Simulation summary

[DFT (PBEsol)] Zn4Te3O (P-43m): energy of mixing from ZnTe and ZnO in the F-43m structure = 188.8 meV/atom